Calculated properties

DFT (r2SCAN) run on Al₉CaPd (space group P6₃/mmc, no. 194) finished: cell volume per atom = 18.3 Å3/atom
BEEF-vdW run on Ag₂CaCu₂Si₄Sr (space group C222, no. 21) finished: cell volume per atom = 18.8 Å3/atom